DFT results

r2SCAN+rVV10 gives As2CdGeRb (space group P-1, No. 2) a unit cell volume (20 atoms) of 545.2 Å³.